Calculated properties

## MgNiAl3 in P21/m
r²SCAN results
elastic constant (C11): 131 GPa
elastic constant (C12): 59.9 GPa
elastic constant (C13): 68.8 GPa
elastic constant (C22): 120 GPa
elastic constant (C23): 66.7 GPa
elastic constant (C33): 148 GPa

## Cmcm InVO4(010) on P21/c SrNb2O6(101)
r²SCAN+rVV10 results
work of separation: 1.50 J/m²
shortest distance across: 2.09 Å
interface dipole: 1.11 eV

## Ca2GeBr6 in P-31m
r²SCAN+rVV10 results
field gradient Vzz (Ca): 0.71 ×10²¹ V/m²
field gradient's asymmetry (Ca): 0.00
quadrupole coupling size (Ca): 0.699 MHz
highest NQR line (Ca): 0.150 MHz
field gradient Vzz (Ge): 0.47 ×10²¹ V/m²
field gradient's asymmetry (Ge): 0.00

## Cu2MnCr3O8 in R-3m
r²SCAN+U results
nearest neighbours (Mn–O): 1.94 Å
nearest neighbours (Cu–O): 1.95 Å
nearest neighbours (Cr–O): 1.98 Å

## α-LiZnPO4
B3LYP results
remark: of the electrons alone, at long wavelengths
refractive index: 1.57
birefringence: 0.00933

## Ba2OsH6 in Fm-3m
r²SCAN results
calculated least direct gap with spin-orbit coupling: 2.33 eV

## Li2Tl2PaSe4 in C2/m
HSE results
calculated band gap: 2.07 eV

## AuAsSe in Pca21
HSE06+D3 results
calculated band gap: 0.90 eV